Simulation summary

We ran r2SCAN+U on monoclinic GdNiO2 (space group C2/m, #12) and found that its slope of Eg versus pressure is 4.8 meV/GPa, its computed V(dE_g/dV) is -0.55 eV, its d ln μ/d ln V of the magnetic moment μ is 0.04 and its bulk modulus of elasticity is 115 GPa.
When triclinic HfZr6Zn2 (space group P-1, #2) is calculated with r²SCAN, the absolute value of eQV_zz/h at the zinc nucleus is 3.74 MHz and the position of the highest-frequency peak in the zinc NQR spectrum is 1.10 MHz.
We ran LAK on monoclinic ScAlN2 (space group Cm, #8) and found that its formation enthalpy is -1.59 eV/atom.
When orthorhombic Rh5Ge3 (space group Pbam, #55) is calculated with r²SCAN, the mean formation energy of a set of vacancies is 0.80 eV.
When monoclinic Ge2TeS2 (space group Cc, #9) is calculated with HSE, the optical permittivity ε_opt is 6.00, the optical refractive index is 2.45, the birefringence is 0.510, the sub-bandgap reflectance is 0.177 and the optical polarizability is 24.3 Å³ per formula unit.
When monoclinic C10H24Cl2GeP2 (space group C2/c, #15) is calculated with r2SCAN+rVV10, the energy above hull (E_hull) is 41 meV atom⁻¹, the E_coh is 4.02 eV/atom and the ρ_calc is 1.59 g/cm³.
We ran HSE on tetragonal Ag2BeSiTe4 (space group I-4, #82) and found that its computed energy band gap is 1.69 eV.
We ran r²SCAN on tetragonal AgCdF4 (space group I4/mcm, #140) and found that its me* is 28.00 m_0.
When cubic Sr2MnCrO6 (space group Fm-3m, #225) is calculated with r2SCAN+U, the volume-normalized absorption cross section of a small nanosphere in water (400–700 nm) is 9.2 μm²/μm³ and the volume-normalized absorption cross section of a small nanosphere in water (700–1350 nm) is 1.9 μm²/μm³.
When rock-salt zirconium carbide (uniaxial [111] strain of -2%) is calculated with GGA-PBEsol, the lowest zone-centre optic mode frequency (negative when imaginary) is 435.7 1/cm.
When As on the Si site neighboring Ti on the Si site (AsSi–TiSi) in 4H-silicon carbide is calculated with r²SCAN, the (+1/0) CTL above the VBM is 2.20 eV.
We ran r2SCAN + spin-orbit coupling on Cu2Ti3P6TeO24 (space group R3) and found that its VB spin splitting is 4 meV, its spin-splitting coefficient αVB is 0.06 eV Å and its conduction band spin-splitting energy is 5 meV.
When Na2CaP4O12 (space group P4/nbm) (at 300 K) is calculated with r²SCAN, the third-order anharmonic force in classically sampled thermal configurations as a percent of the harmonic force is 13 and the coherence contribution to lattice thermal conductivity in percent is 18.
When S on the O site (S_O) (site 1 of 4) in monoclinic HfVO4 (space group C2/m, #12) (site fraction 1/24) is calculated with r2SCAN+D3(BJ), the net μ_spin per cell is 6 μ_B and the maximum atom-resolved spin moment is 0.809 μ_B.
When triclinic K2Mn(SeO4)2·2H2O (space group P-1, #2) is calculated with r2SCAN+U, the root mean square displacement (RMSD) of H along the crystallographic a axis at 298 K is 0.187 angstrom, the u_rms(H) along b at 298 K is 0.214 angstrom, the rms displacement of H along c at 298 K is 0.185 angstrom, the root mean square displacement (RMSD) of Se along the crystallographic a axis at 298 K is 0.098 angstrom, the u_rms(Se) along b at 298 K is 0.121 angstrom and the rms displacement of Se along c at 298 K is 0.126 angstrom.
We ran r2SCAN+rVV10 on tetragonal silver tungsten sulfide (space group P-42m, #111) and found that its mean atoms-in-molecules (AIM) charge on Ag is 0.42 e, its mean atoms-in-molecules (AIM) charge on W is 1.73 e and its mean atoms-in-molecules (AIM) charge on S is -0.64 e.
When La on the Ba site (La_Ba) in monoclinic BaV2TeO8 (space group P2_1/c, #14) is calculated with r2SCAN with HSE06 band edges (remark: further charges may be stable), the ZPL energy for hole capture by the 0 charge state is 2.54 eV, the relaxation energy for hole capture in charge state 0 is 0.99 eV, the mean phonon energy ħω for hole capture at q = 0 is 69 meV, the photoluminescence peak energy for radiative recombination of a valence-band hole with the defect in charge state 0 is 1.55 eV and the FWHM at 300 K of the luminescence from hole capture by a centre of charge 0 is 0.66 eV.
When holes in Bi2MgSe4 (space group R-3m) is calculated with HSE06 + spin-orbit coupling, the Seebeck coefficient (1e+18 cm⁻³ doping, 900 K) is 46 μV/K, the Seebeck coefficient (1e+19 cm⁻³ doping, 900 K) is 331 μV/K and the Seebeck coefficient (1e+20 cm⁻³ doping, 900 K) is 179 μV/K.
We ran HSE on trigonal Na2AgF3 (space group P-3m1, #164) and found that its formation enthalpy is -2.25 eV/atom.
When ZrCoGe (space group P4/nmm) is calculated with r²SCAN, the G-modulus is 70.3 GPa, the tensile modulus is 179 GPa, the Poisson coefficient is 0.27, the ρ_calc is 7.73 g/cm³, the bulk modulus of elasticity is 126 GPa and the universal anisotropy index A^U is 0.65.
We ran r2SCAN+rVV10 shifted to the HSE06 gap on triclinic BaSbSe2F (space group P-1, #2) and found that its refractive index extrapolated to infinite wavelength is 2.54, its optical permittivity ε_opt is 6.47, its optical constant n at 589 nm is 2.99, its birefringence in the long-wavelength limit is 0.326, its Δn at 589 nm is 0.614 and its direct optical absorption onset E_onset at 1 μm⁻¹ is 2.16 eV.
We ran PET-OMat-S (machine-learned potential) on monoclinic Ta2VMnCo2 (space group C2/m, #12) and found that its lowest zone-centre optic mode frequency (negative when imaginary) is 105.4 1/cm.
When orthorhombic Y2Ag7 (space group Cmcm, #63) is calculated with r²SCAN, the maximum ρλ over the transport axes is 23.2 ×10⁻¹⁶ Ω m².
When FeCo5Ga6 (space group Immm) is calculated with GGA-PBEsol, the Debye temperature ΘD from the average sound velocity is 484.8 K.
When orthorhombic ScTa3N6 (space group Pmc2_1, #26) is calculated with r²SCAN, the ρ_calc is 10.96 g/cm³, the decomposition energy ΔEd (compound minus competing phases) is 151 meV atom⁻¹, the E_coh is 6.97 eV/atom and the DOS(EF) is 0.07 per eV per atom.
We ran r2SCAN+rVV10 on monoclinic Hf2Se3S3 (space group Pm, #6) and found that its mean atoms-in-molecules (AIM) basin volume for Hf is 12.5 Å3, its mean atoms-in-molecules (AIM) basin volume for Se is 25.9 Å3 and its mean atoms-in-molecules (AIM) basin volume for S is 25.6 Å3.
We ran r²SCAN on Hg6TiP4Cl7 (space group Pa-3) and found that its NN P–P separation is 2.22 angstrom, its shortest Ti–Cl bond length is 2.42 angstrom, its shortest Hg–P bond length is 2.46 angstrom and its shortest P–Cl bond length is 3.32 angstrom.
When trigonal Hf3TiP4 (space group P3m1, #156) is calculated with r²SCAN, the Vzz at the Ti nucleus is -2.00 ×10²¹ V/m², the Ti quadrupolar asymmetry parameter ηQ is 0.00, the absolute value of eQV_zz/h at the titanium nucleus is 12.0 MHz and the position of the highest-frequency peak in the titanium NQR spectrum is 2.56 MHz.
We ran r²SCAN on NbVCP (space group P-6m2) and found that its volume-normalized absorption cross section of a small nanosphere in water (400–700 nm) is 13 μm²/μm³ and its volume-normalized absorption cross section of a small nanosphere in water (700–1350 nm) is 4.9 μm²/μm³.
We ran r²SCAN on tetragonal Ca3Ge2 (space group P4/mbm, #127) and found that its electron population outside the atomic regions per formula unit is 0.17.
We ran GGA-PBEsol on hexagonal Mg2ZnBN3 (space group P6_3/mmc, #194) and found that its me* is 0.22 m_0.
We ran r2SCAN+rVV10 on a fcc Pt(111)/monoclinic TaSb2(10-1) junction, fit 3 and found that its ideal work of separation is 2.37 J m⁻², its shortest film–substrate distance is 2.52 angstrom and its Φ(Pt) − Φ(TaSb2) is 0.974 eV.